First-principles data

DFT (r2SCAN) predicts that DyCuS2 in Pnma has a shear modulus of 32.6 GPa, a Young's modulus E of 85.9 GPa, a transverse contraction ratio of 0.32, a mass density of 5.85 g cm⁻³, a bulk modulus B of 78.8 GPa and a universal elastic anisotropy index of 0.41.
r2SCAN with HSE06 band edges gives interstitial Fe in zinc-blende CdS in F-43m (remark: further charges may be stable) an unpaired-electron count n_unp at a net charge of +3 of 5, an unpaired-electron count n_unp at a net charge of +2 of 4 and an unpaired-electron count n_unp at a net charge of +1 of 3.
optB88-vdW predicts that rhombohedral Sb2Te3 in R-3m (+1.6% uniaxial strain along [1-100], other dimensions held) has an E(ε) − E(0) of 1.833 meV atom⁻¹ and a uniaxial stress (tension positive) of 1.093 GPa.
DFT (r2SCAN) predicts that Rb2CaCeO4 in P2/m has a B/G of 1.82, a speed of longitudinal sound waves of 5.17 km s⁻¹, a shear wave velocity of 2.91 km s⁻¹, an average speed of sound of 3.24 km s⁻¹, a Debye temperature (Θ_D) of 371 K and an amorphous limit of the lattice thermal conductivity of 0.90 W m-1 K-1.
DFT (r2SCAN) predicts that BaSbAsO6 in P312 (at 600 K) has a median group velocity v_g of the heat carriers in the direction of maximum thermal conductivity of 2.3 km s⁻¹ and a median phonon lifetime (heat-carrying modes, κ_max direction) of 4.5 ps.
r2SCAN+rVV10 predicts that ZnGa2Te4 in I-42m has an occupied Te 5s band centre relative to the VBM of -11.08 eV, a Te 5p orbital occupancy per atom of 4.4 and an occupied Te 5p band centre relative to the VBM of -2.54 eV.
DFT (r2SCAN) gives CsNa2Sc3Se6 in Cm a mass density of 4.175 g cm⁻³, an average nearest-neighbor distance ⟨d_NN⟩ of 2.812 Å, an a of 6.889 Å, a b-axis lattice constant of 11.92 Å, a length of lattice vector c of 7.967 Å and a lattice angle β of the conventional cell of 106.7 degrees.
DFT (r2SCAN) gives Th5Os2Au2 in Cmce a DOS(E_F) (with SOC) of 0.81 per eV per atom.
DFT (r2SCAN) predicts that Mn3CrS6 in R-3 (at 300 K) has a Λ_median of heat-carrying phonons of 16 nm, a median group speed of heat-conducting phonon modes of 2.8 km s⁻¹ and a τ_median of heat-conducting phonons of 5.4 ps.
DFT (r2SCAN) gives La6Y5Sc in Immm a shear modulus of 19.9 GPa, a Young's modulus E of 49.4 GPa, a transverse contraction ratio of 0.24, a mass density of 5.31 g cm⁻³, a bulk modulus B of 32.1 GPa and a universal elastic anisotropy index of 2.3.
DFT (LDA) gives BaSrHf2O6 in Pm (remark: doubtful: it includes the strain energy of another functional's geometry) an E_f of -3.42 eV/atom.
r2SCAN+rVV10 gives C14H18N4 in Pc a cell volume per atom of 8.5 Å³ per atom.